Simulation summary

orthorhombic WMnRhIr in Pmmm was studied in r2SCAN meta-GGA, where its magnetic moment equals 2.0 μB/formula unit. olivine LiNiPO₄ was studied in r2SCAN meta-GGA, where its magnetic moment equals 0.00 μB per formula unit. tetragonal La₅Bi₂O₆ in I4/mmm was studied in r2SCAN meta-GGA, where its magnetic moment equals 0.00 μB per formula unit. triclinic PbMnNpO₅ in P1̄ was studied in r2SCAN+U, where its total spin moment equals 6.0 μB per formula unit.